Within r2SCAN+U, Ag₃W₃F₂₂ in P4/m, #83 (remark: the magnetic order is undecided) is found to have a magnetic moment per formula unit of 0.00 μB.

NpCl3 in Cmcm was studied in r2SCAN+rVV10, where its total magnetic moment per formula unit equals 0.00 μ_B.

Within r²SCAN, Cs3Pb2F7 in Pc is found to have a magnetic moment per formula unit of 0.00 μB.

AgGa4SnSb3 in P-43m was studied in r2SCAN+rVV10, where its magnetic moment per formula unit equals 0.00 μB.

Within r²SCAN, Sn₄GeO₅ in P4/n, #85 is found to have a net moment of 0.00 μB/formula unit.

Within r²SCAN, MgRu₂OsGeSi₃ in P1̄, #2 is found to have a total magnetic moment per formula unit of 0.00 μ_B.

Within LDA, Sr₂V₂O₅ in Pmmm, #47 is found to have a total spin moment per formula unit of 0.02 μB.

Within r2SCAN+rVV10, Tl₄CaTe₃ in I4/mcm, #140 is found to have a magnetic moment of 0.00 μB/formula unit.

Within r²SCAN, Na2TcF7 in C2/c is found to have a total magnetic moment of 0.00 μB per formula unit.

SrY₆ThON₇ in P4/mmm, #123 was studied in r2SCAN+rVV10, where its magnetic moment equals 0.00 μB/formula unit.

Within r²SCAN, Co₂IrPd₆Pt in P4/mmm, #123 is found to have a total magnetic moment per formula unit of 7.71 μ_B.

MnPd₈ in I4/mmm, #139 was studied in r²SCAN, where its total spin moment equals 6.71 μB per formula unit.

Within HSE06, cesium metazirconate in Cmcm, #63 is found to have a total magnetic moment of 0.00 μB per formula unit.

PuAl3 in Pm-3m was studied in vdW-DF-cx+SOC, where its net magnetic moment equals 0.00 μB/formula unit.

SrPtGa in P2₁3, #198 was studied in r²SCAN, where its magnetic moment equals 0.00 μB per formula unit.

Rb4Li2BiSb in Pmma was studied in HSE06+D3, where its magnetic moment equals 0.00 μB per formula unit.